DFT results

compound & space group & method & remark & result \\
\hline
t-Se & - & r2SCAN+D3(BJ) & - & cell volume V 81.38 Å³; number of atoms in the cell 3; volume per atom 27.12 Å³ \\
orthorhombic perovskite FeTiO3 & - & SevenNet-l3i5 (machine-learned potential) & not the ground state & cell volume V 207.3 Å³; number of atoms in the cell 20 \\
cubic BiRb3 & Fm-3m & r2SCAN+rVV10 & - & volume of the conventional unit cell (Z = 4) 703.2 Å³ \\
orthorhombic GaB3N2As2 & Pmm2 & rVV10 & - & volume of the conventional unit cell 117.6 Å³; number of atoms in the cell 8 \\
hexagonal SnHf2 & P63/mmc & r2SCAN+SOC & - & unit cell volume 127.6 Å³; number of formula units Z 2; volume per atom 21.26 Å³ \\
Mo2Si & I4/mcm & HISS & - & volume of the unit cell (12 atoms) 168.7 Å³ \\
IrAu & P-6m2 & r2SCAN & - & unit cell volume 31.73 Å³; number of atoms in the cell 2 \\
orthorhombic Ni5Si & Pmmn & MACE-MPA-0 (machine-learned potential) & - & conventional cell volume (Z = 2) 129.5 Å³; volume per atom 10.79 Å³ \\
Ba2EuCaMg2 & I4/mmm & r2SCAN & not the ground state & unit cell volume (24 atoms) 1029 Å³ \\
monoclinic Si6IBr2 & C2/m & r2SCAN+D4 & - & volume of the conventional unit cell (Z = 4) 920.2 Å³; volume per atom 25.56 Å³ \\
orthorhombic Ni4ScP2 & Cmmm & r2SCAN & - & unit cell volume (14 atoms) 170.8 Å³; volume per atom 12.20 Å³ \\
orthorhombic UNaO2Cl2 & Amm2 & r2SCAN & - & cell volume V (Z = 2) 284.4 Å³ \\
orthorhombic Al2InAuPd2Ti3Li2 & Imm2 & HSE06 & - & cell volume V 349.6 Å³; number of atoms in the cell 22 \\
Fe2CoPt & P4/mmm & r2SCAN & - & volume of the conventional unit cell (4 atoms) 50.76 Å³; volume per atom 12.69 Å³ \\
rhombohedral Hg2Cd3S3Se2 & R3m & r2SCAN & - & unit cell volume (hexagonal axes) 809.9 Å³; number of formula units Z 3 \\
Pb2CdSnSe4 & R3m & SCAN+rVV10 & - & unit cell volume (hexagonal axes) 642.6 Å³; number of atoms in the cell 24 \\
cubic Al4CuCdO8 & F-43m & MACE-MPA-0 (machine-learned potential) & - & unit cell volume (56 atoms) 578.6 Å³; volume per atom 10.33 Å³ \\
anatase (TiO2) & - & LDA & - & volume of the conventional unit cell 132.6 Å³; number of formula units Z 4 \\
orthorhombic Zn3Ni3Pt3Zr2Hf & Imm2 & HSE12s & - & unit cell volume (Z = 2) 367.3 Å³ \\
cubic BeCu12La & Fm-3c & r2SCAN & - & unit cell volume 1477 Å³; number of formula units Z 8 \\
RbBaGdH6 & Pmn21 & r2SCAN & - & volume of the conventional unit cell 287.6 Å³; number of atoms in the cell 18 \\
NiIn4 & Pm-3m & PET-OMat-S (machine-learned potential) & - & unit cell volume (Z = 1) 125.8 Å³ \\
MgSb2 & Pna21 & optPBE-vdW & - & cell volume V (12 atoms) 445.8 Å³; volume per atom 37.15 Å³ \\
Sr3Ga2As4 & C2/c & HSEsol & - & volume of the unit cell (Z = 4) 946.4 Å³; volume per atom 26.29 Å³ \\
rhombohedral Zn3HgMg3S7 & R3m & r2SCAN & - & cell volume V (hexagonal axes) 911.0 Å³; number of atoms in the cell 42 \\
hexagonal TaHgS2 & P-6m2 & r2SCAN & - & cell volume 90.28 Å³; number of atoms in the cell 4; volume per atom 22.57 Å³ \\
wurtzite BeTe & - & PBE+D2 & - & unit-cell volume (Z = 2) 88.79 Å³ \\
monoclinic Th2HfO3I6 & Cm & rVV10 & - & cell volume V (24 atoms) 666.0 Å³ \\
cubic SnNb3 & - & PBEsol & - & cell volume 145.2 Å³; number of atoms in the cell 8; volume per atom 18.14 Å³ \\
orthorhombic AlGa2As3 & Imm2 & revPBE & - & cell volume V 296.2 Å³; number of formula units Z 2; volume per atom 24.69 Å³ \\
monoclinic Zn2GeF8 & C2/m & r2SCAN & - & unit cell volume 250.1 Å³; number of formula units Z 2 \\
monoclinic WMo3C4 & Cm & PBEsol & - & volume of the unit cell 173.5 Å³; number of formula units Z 2; volume per atom 10.84 Å³ \\